Calculated properties

r2SCAN + spin-orbit coupling predicts that Ba3BN3 (P4/mmm) (remark: The undoped crystal's own electrons and holes change the coefficient by 10 μV/K or more up to 10¹⁸ per cm³ at 600 K and up to 10¹⁹ at 900 K, and the second set's often at heavier doping and lower temperature too. Those values hang on the gap, and on giving electrons and holes the same relaxation time. r2SCAN usually makes a gap too narrow. HSE06 gives these bands a gap of 1.31 eV) has a thermoelectric power of the undoped crystal at 600 K of -242 μV/K and a thermoelectric power of the undoped crystal at 900 K of -174 μV/K. r2SCAN + spin-orbit coupling predicts that WTe2 (P-6m2) (remark: The undoped crystal's own electrons and holes change the coefficient by 10 μV/K or more up to 10¹⁹ per cm³ at 900 K, and the second set's often at heavier doping and lower temperature too. Those values hang on the gap, and on giving electrons and holes the same relaxation time. r2SCAN usually makes a gap too narrow. HSE06 gives these bands a gap of 0.97 eV) has a thermoelectric power of the undoped crystal at 600 K of -92 μV/K and a thermoelectric power of the undoped crystal at 900 K of -112 μV/K. r2SCAN + spin-orbit coupling gives Cu2HfS3 (P21/m) (remark: The undoped crystal's own electrons and holes change the coefficient by 10 μV/K or more up to 10¹⁸ per cm³ at 600 K and up to 10¹⁹ at 900 K, and the second set's often at heavier doping and lower temperature too. Those values hang on the gap, and on giving electrons and holes the same relaxation time. r2SCAN usually makes a gap too narrow) a thermoelectric power of the undoped crystal at 600 K of 51 μV/K. HSE06 + spin-orbit coupling gives K4CdAs2 (R-3m) a Seebeck tensor component Saa at 900 K without doping of -599 μV/K and a thermoelectric power of the undoped crystal parallel to the c axis at 900 K of -699 μV/K. r2SCAN + spin-orbit coupling gives Ag2HgSiSe2S2 (C2) (remark: The undoped crystal's own electrons and holes change the coefficient by 10 μV/K or more up to 10¹⁸ per cm³ at 600 K and up to 10¹⁹ at 900 K, and the second set's often at heavier doping and lower temperature too. Those values, of which some even have their sign reversed, hang on the gap, and on giving electrons and holes the same relaxation time. r2SCAN usually makes a gap too narrow. HSE06 gives these bands a gap of 1.25 eV) an undoped thermopower at 600 K with ∇T along the direction of best electrical conduction of -319 μV/K, an undoped thermopower at 900 K with ∇T along the direction of best electrical conduction of -237 μV/K, a zero-doping Seebeck coefficient at 600 K in the second most conductive principal direction of -341 μV/K, a zero-doping Seebeck coefficient at 900 K in the second most conductive principal direction of -248 μV/K, an undoped Seebeck coefficient along the third-best conducting direction at 600 K of -499 μV/K and an undoped Seebeck coefficient along the third-best conducting direction at 900 K of -324 μV/K. r2SCAN + spin-orbit coupling gives Sr3Sc2Bi4 (C2/m) (remark: The undoped crystal's own electrons and holes change the coefficient by 10 μV/K or more up to 10¹⁸ per cm³ at 300 K, up to 10²⁰ at 600 K and up to 10²⁰ at 900 K, and the second set's often at heavier doping and lower temperature too. Those values hang on the gap, and on giving electrons and holes the same relaxation time. r2SCAN usually makes a gap too narrow) an undoped Seebeck coefficient along the third-best conducting direction at 900 K of 27 μV/K. HSE06 + spin-orbit coupling predicts that ordered Cd0.8Zn0.2O (I4) has a Seebeck tensor component Saa at 600 K without doping of -618 μV/K, a Seebeck tensor component Saa at 900 K without doping of -396 μV/K, a thermoelectric power of the undoped crystal parallel to the c axis at 600 K of -572 μV/K and a thermoelectric power of the undoped crystal parallel to the c axis at 900 K of -338 μV/K.